Calculated properties

Task: estimate the MACE-MPA-0 (machine-learned potential) result for Na2ZrO3 [Cmmm].
Answer: cell volume 161.6 Å³, number of formula units Z 2 and volume per atom 13.47 Å³

Q: What does DFT-LDA give for Al2InN4Y [I-4, No. 82]?
A: The cell volume (Z = 2) is 205.5 Å³ and the volume per atom is 12.84 Å³.

Task: estimate the r2SCAN+rVV10 result for Ag3CsDy2Te5 [Cmcm, No. 63].
Answer: cell volume (Z = 4) 1354 Å³

Q: What does GGA-PBEsol give for C6Ge5Sn [Cm, No. 8]?
A: The cell volume is 303.2 Å³ and the number of atoms in the cell is 24.

Q: What does GGA-PBEsol give for zinc blende HgSe?
A: The cell volume (Z = 4) is 232.1 Å³.

Task: estimate the GGA-PBE result for Cd2Cl3I3Rb2 [P-4m2, No. 115].
Answer: cell volume 366.7 Å³ and number of atoms in the cell 10

Task: estimate the r2SCAN meta-GGA result for Br2Ca6HN3 [P-3m1, No. 164].
Answer: cell volume (Z = 1) 226.4 Å³

Q: What does vdW-DF3-opt2 give for Hf2ZrS4Te2 [P3m1]?
A: The cell volume is 220.7 Å³ and the number of formula units Z is 1.

Q: What does DFT-LDA give for SbSn3 [Pmmm, No. 47]?
A: The cell volume is 109.2 Å³ and the number of atoms in the cell is 4.

Q: What does r2SCAN meta-GGA give for AgHf2Mo [P4/mmm, No. 123]?
A: The cell volume (Z = 1) is 75.80 Å³ and the volume per atom is 18.95 Å³.

Task: estimate the r2SCAN meta-GGA result for Co6PtRh [P4/mmm, No. 123].
Answer: cell volume 96.48 Å³, number of formula units Z 1 and volume per atom 12.06 Å³

Q: What does GGA-PBEsol give for BrIn3O4 [P4/mmm, No. 123]?
A: The cell volume (8 atoms) is 126.3 Å³.